Simulation summary

tetragonal LaYS2F2 in P4mm, tetragonal, hole carriers | HSE06 + SOC | thermopower at 900 K for a doping level of 1e+18 cm⁻³ 728 μV/K | thermopower at 900 K for a doping level of 1e+19 cm⁻³ 530 μV/K | thermopower at 900 K for a doping level of 1e+20 cm⁻³ 338 μV/K | thermopower at 900 K for a doping level of 1e+21 cm⁻³ 171 μV/K
Ag2CuVTe4 in P-42m, holes | r2SCAN + SOC (remark: The undoped crystal's own electrons and holes change the coefficient by 10 μV/K or more up to 10¹⁸ per cm³ at 600 K and up to 10¹⁹ at 900 K, and the second set's often at heavier doping and lower temperature too. Those values hang on the gap, and on giving electrons and holes the same relaxation time. r2SCAN usually makes a gap too narrow) | thermopower at 900 K for a doping level of 1e+18 cm⁻³ 288 μV/K | thermopower at 900 K for a doping level of 1e+19 cm⁻³ 322 μV/K | thermopower at 900 K for a doping level of 1e+20 cm⁻³ 256 μV/K | thermopower at 900 K for a doping level of 1e+21 cm⁻³ 104 μV/K
rhombohedral barium zirconium borate in R-3c, rhombohedral, hole carriers | HSE06 + SOC | thermopower at 900 K for a doping level of 1e+18 cm⁻³ 774 μV/K | thermopower at 900 K for a doping level of 1e+19 cm⁻³ 576 μV/K | thermopower at 900 K for a doping level of 1e+20 cm⁻³ 378 μV/K | thermopower at 900 K for a doping level of 1e+21 cm⁻³ 186 μV/K
monoclinic CaSb2O4 in C2/m, monoclinic, hole carriers | r2SCAN + SOC | thermopower at 900 K for a doping level of 1e+18 cm⁻³ 723 μV/K | thermopower at 900 K for a doping level of 1e+19 cm⁻³ 525 μV/K | thermopower at 900 K for a doping level of 1e+20 cm⁻³ 329 μV/K | thermopower at 900 K for a doping level of 1e+21 cm⁻³ 154 μV/K
β-ruthenium tetraphosphide, free carriers (electrons) | r2SCAN + SOC (remark: The undoped crystal's own electrons and holes change the coefficient by 10 μV/K or more up to 10¹⁸ per cm³ at 900 K, and the second set's often at heavier doping and lower temperature too. Those values hang on the gap, and on giving electrons and holes the same relaxation time. r2SCAN usually makes a gap too narrow. HSE06 gives these bands a gap of 1.92 eV) | thermopower at 900 K for a doping level of 1e+18 cm⁻³ -703 μV/K | thermopower at 900 K for a doping level of 1e+19 cm⁻³ -517 μV/K | thermopower at 900 K for a doping level of 1e+20 cm⁻³ -324 μV/K | thermopower at 900 K for a doping level of 1e+21 cm⁻³ -154 μV/K
tetragonal lanthanum oxyfluoride in P4/nmm, tetragonal, free carriers (electrons) | r2SCAN + SOC | thermopower at 900 K for a doping level of 1e+18 cm⁻³ -873 μV/K | thermopower at 900 K for a doping level of 1e+19 cm⁻³ -675 μV/K | thermopower at 900 K for a doping level of 1e+20 cm⁻³ -476 μV/K | thermopower at 900 K for a doping level of 1e+21 cm⁻³ -278 μV/K
monoclinic RhBi2 in P21/c, monoclinic, hole carriers | HSE06 + SOC | thermopower at 900 K for a doping level of 1e+18 cm⁻³ -1 μV/K | thermopower at 900 K for a doping level of 1e+19 cm⁻³ 1 μV/K | thermopower at 900 K for a doping level of 1e+20 cm⁻³ 22 μV/K | thermopower at 900 K for a doping level of 1e+21 cm⁻³ 93 μV/K
cubic In4GeS4 in Pa-3, cubic, hole carriers | r2SCAN + SOC | thermopower at 900 K for a doping level of 1e+18 cm⁻³ 702 μV/K | thermopower at 900 K for a doping level of 1e+19 cm⁻³ 504 μV/K | thermopower at 900 K for a doping level of 1e+20 cm⁻³ 307 μV/K | thermopower at 900 K for a doping level of 1e+21 cm⁻³ 119 μV/K
B2 RhAl in Pm-3m, holes | HSE06 + SOC | thermopower at 900 K for a doping level of 1e+18 cm⁻³ -9 μV/K | thermopower at 900 K for a doping level of 1e+19 cm⁻³ -9 μV/K | thermopower at 900 K for a doping level of 1e+20 cm⁻³ -9 μV/K | thermopower at 900 K for a doping level of 1e+21 cm⁻³ -8 μV/K
AgHfVO5 in C2/c, electrons | HSE06 + SOC | thermopower at 900 K for a doping level of 1e+18 cm⁻³ -758 μV/K | thermopower at 900 K for a doping level of 1e+19 cm⁻³ -560 μV/K | thermopower at 900 K for a doping level of 1e+20 cm⁻³ -362 μV/K | thermopower at 900 K for a doping level of 1e+21 cm⁻³ -174 μV/K
cubic Ru2VGa in Fm-3m, cubic, free carriers (electrons) | HSE06 + SOC | thermopower at 900 K for a doping level of 1e+18 cm⁻³ 14 μV/K | thermopower at 900 K for a doping level of 1e+19 cm⁻³ 5 μV/K | thermopower at 900 K for a doping level of 1e+20 cm⁻³ -72 μV/K | thermopower at 900 K for a doping level of 1e+21 cm⁻³ -100 μV/K
monoclinic Ag2ZnSiO4 in Pc, monoclinic, free carriers (electrons) | r2SCAN + SOC (remark: The undoped crystal's own electrons and holes change the coefficient by 10 μV/K or more up to 10¹⁸ per cm³ at 900 K, and the second set's often at heavier doping and lower temperature too. Those values hang on the gap, and on giving electrons and holes the same relaxation time. r2SCAN usually makes a gap too narrow. HSE06 gives these bands a gap of 2.18 eV) | thermopower at 900 K for a doping level of 1e+18 cm⁻³ -474 μV/K | thermopower at 900 K for a doping level of 1e+19 cm⁻³ -308 μV/K | thermopower at 900 K for a doping level of 1e+20 cm⁻³ -134 μV/K
rhombohedral SrIn2P2 in R-3m, rhombohedral, free carriers (electrons) | r2SCAN + SOC (remark: The undoped crystal's own electrons and holes change the coefficient by 10 μV/K or more up to 10¹⁸ per cm³ at 900 K, and the second set's often at heavier doping and lower temperature too. Those values hang on the gap, and on giving electrons and holes the same relaxation time. r2SCAN usually makes a gap too narrow. HSE06 gives these bands a gap of 0.95 eV) | thermopower at 900 K for a doping level of 1e+18 cm⁻³ -516 μV/K | thermopower at 900 K for a doping level of 1e+19 cm⁻³ -387 μV/K | thermopower at 900 K for a doping level of 1e+20 cm⁻³ -266 μV/K | thermopower at 900 K for a doping level of 1e+21 cm⁻³ -138 μV/K
molybdenite (molybdenum disulphide) in P63/mmc, hexagonal, hole carriers | HSE06 + SOC | thermopower at 900 K for a doping level of 1e+18 cm⁻³ 594 μV/K | thermopower at 900 K for a doping level of 1e+19 cm⁻³ 397 μV/K | thermopower at 900 K for a doping level of 1e+20 cm⁻³ 209 μV/K | thermopower at 900 K for a doping level of 1e+21 cm⁻³ 77 μV/K
Ag2HgSnS4 in I-42m, holes | r2SCAN + SOC (remark: The undoped crystal's own electrons and holes change the coefficient by 10 μV/K or more up to 10¹⁹ per cm³ at 600 K and up to 10²⁰ at 900 K, and the second set's often at heavier doping and lower temperature too. Those values, of which some even have their sign reversed, hang on the gap, and on giving electrons and holes the same relaxation time. r2SCAN usually makes a gap too narrow. HSE06 gives these bands a gap of 0.96 eV) | thermopower at 900 K for a doping level of 1e+18 cm⁻³ -112 μV/K | thermopower at 900 K for a doping level of 1e+19 cm⁻³ 38 μV/K | thermopower at 900 K for a doping level of 1e+20 cm⁻³ 328 μV/K | thermopower at 900 K for a doping level of 1e+21 cm⁻³ 173 μV/K
monoclinic barium diselenide in C2/c, monoclinic, hole carriers | r2SCAN + SOC (remark: The undoped crystal's own electrons and holes change the coefficient by 10 μV/K or more up to 10¹⁹ per cm³ at 900 K, and the second set's often at heavier doping and lower temperature too. Those values, of which some even have their sign reversed, hang on the gap, and on giving electrons and holes the same relaxation time. r2SCAN usually makes a gap too narrow. HSE06 gives these bands a gap of 1.58 eV) | thermopower at 900 K for a doping level of 1e+18 cm⁻³ -328 μV/K | thermopower at 900 K for a doping level of 1e+19 cm⁻³ 488 μV/K | thermopower at 900 K for a doping level of 1e+20 cm⁻³ 363 μV/K | thermopower at 900 K for a doping level of 1e+21 cm⁻³ 169 μV/K